tetragonal CdZnTe2(100) [zincblende (110)]/orthorhombic LaGaO3(001) stack / r2SCAN+rVV10 / work of separation 0.740 J/m² / shortest distance across 1.95 Å / interface dipole 0.607 eV
MoNb4Zr (C2/m) / DFT-r2SCAN / mean Bader basin volume (Zr) 15.2 Å³ / mean Bader basin volume (Nb) 18.4 Å³ / mean Bader basin volume (Mo) 20.7 Å³
ZnSi0.643Ge0.357As2 (I-42d), random solid solution / DFT-HSE06 / calculated band gap with spin-orbit coupling 1.58 eV
Au4Mg2Y3 (Amm2) / DFT-r2SCAN / states at the Fermi level per eV per atom of its element (Y 4d) 1.09 / states at the Fermi level per eV per atom of its element (Au 5d) 0.057
Al3Cu2HfNiZr2 (Amm2) / DFT-r2SCAN / quadrupole coupling size (Zr) 30.2 MHz / highest NQR line (Zr) 8.52 MHz / field gradient Vzz (Ni) -3.20 ×10²¹ V/m² / field gradient's asymmetry (Ni) 0.07 / quadrupole coupling size (Ni) 12.5 MHz / highest NQR line (Ni) 6.27 MHz
CaScAlSiO6 (P21/c) / DFT-r2SCAN / field gradient Vzz (Si) -1.92 ×10²¹ V/m² / field gradient's asymmetry (Si) 0.34
ErMnSi (Pnma) / DFT-r2SCAN / field gradient Vzz (Mn) 1.96 ×10²¹ V/m² / field gradient's asymmetry (Mn) 0.78 / quadrupole coupling size (Mn) 15.6 MHz / highest NQR line (Mn) 4.29 MHz / field gradient Vzz (Si) 1.73 ×10²¹ V/m² / field gradient's asymmetry (Si) 0.41
O6SnSr2V (P21/c) / r2SCAN+U / electron density of states mass 2.6 m_e / effective density of conduction states at 300 K 1.1e+20 per cm³ / distance to the next conduction band of its spin 0.00 eV / distance to the conduction bottom of the other spin 0.77 eV / hole mass 9.5 m_e / hole density of states mass 6.7 m_e
Ba3CrN3 (0001) surface (P63/m), d_slab = 13.5 Å / DFT-r2SCAN / calculated band gap 0.00 eV
Au4Ca2Pt3 (Fmmm) / DFT-r2SCAN / unscreened plasma energy of free electrons 4.24 eV / least unscreened plasma energy over polarisations 3.99 eV / plasmonic quality −ε1/ε2 at 633 nm 0.29 / sunlight absorbed by an opaque piece 39 % / daylight through a 10 nm film 24 % / width of hyperbolic range 0.00 eV
BaCo4N2 (C2/m) / DFT-r2SCAN / density 6.88 g/cm³ / energy above competing phases 81 meV/atom / cohesive energy 4.57 eV/atom / states at Fermi level 0.59 per eV per atom
NaAsS2 (R-3m) / DFT-PBEsol / bulk modulus 54 GPa
Mg3Cu2In (P4/mmm) / DFT-PBEsol (remark: without LO-TO splitting) / top optical phonon 268 cm-1
Co3Te8 (R-3) / DFT-r2SCAN / net moment 0.09 μB/atom
Co5Ga6Mn (001) surface (Immm), d_slab = 18.0 Å / DFT-r2SCAN / mean distance to the nearest neighbour 2.455 Å / distance between the film's outermost nuclei 16.64 Å / shortest distance between two atoms 2.426 Å
Pm-3m CuAu3(110) on F-43m ZnSe(110) / r2SCAN+rVV10 (remark: this method failed a lab check: work of separation) / work of separation 1.18 J/m²
AlNi2Th (Pmma) / DFT-r2SCAN / net moment 0.00 μB/atom
MnFeB (C2/m), (101) surface / DFT-r2SCAN / work function 3.95 eV
Cl5Cs3Cu (Ibam) / r2SCAN+rVV10 / electron density of states mass 13 m_e / effective density of conduction states at 300 K 1.2e+21 per cm³ / distance to the next conduction band of its spin 0.00 eV / distance to the conduction bottom of the other spin 4.35 eV / hole mass 5.7 m_e / hole density of states mass 3.7 m_e
Hf3Rh (Cmcm) / DFT-PBEsol (remark: without LO-TO splitting) / top optical phonon 161 cm-1
F12K6Sb (R-3) / DFT-r2SCAN / magnetisation 0.030 T / spin polarisation at Fermi level -100 %
CsLaMgTe3 (Cmcm) / r2SCAN+rVV10 / field gradient Vzz (Cs) 1.43 ×10²¹ V/m² / field gradient's asymmetry (Cs) 0.21 / quadrupole coupling size (Cs) 0.118 MHz / highest NQR line (Cs) 0.025 MHz / field gradient Vzz (La) 4.94 ×10²¹ V/m² / field gradient's asymmetry (La) 0.28
CoDyO3 (R-3c) / DFT-r2SCAN (remark: 4f moments left out) / net moment 0.00 μB/atom
Al9CaPd2 (I41/amd) / DFT-r2SCAN / shear modulus 31.2 GPa / Young's modulus 84.4 GPa / Poisson ratio 0.35 / density 4.02 g/cm³ / hydrostatic bulk modulus 96.2 GPa / universal anisotropy index 0.45